First-principles data

| Crystal | Space group | Functional | Result |
|---|---|---|---|
| MnSi2 | I4/mcm | r²SCAN | conventional cell volume (Z = 4) 147.1 Å³; volume per atom 12.26 Å³ |
| Na4MnO4 | P-1 | r2SCAN+U | conventional cell volume 239.0 Å³; number of atoms in the cell 18 |
| CsMnF4 | P4/mbm | r2SCAN+U+rVV10 | conventional cell volume (Z = 2) 192.6 Å³; volume per atom 16.05 Å³ |
| PSBr | Pbcm | r2SCAN+D4 | conventional cell volume 348.5 Å³; number of formula units Z 4 |